r²SCAN gives Zn2GeS2 in No. 44 (temperature: 300) an isotopically pure average lattice thermal conductivity at room temperature (r2SCAN, BTE) of 17.99 W/(m·K), a four-phonon (4ph) share of scattering among the phonons responsible for heat transport at room temperature from the Peierls–Boltzmann equation in r2SCAN of 12.9 % and a cutoff MFP giving half of the total lattice thermal conductivity at room temperature by the BTE with the r2SCAN meta-GGA of 214.7 nm.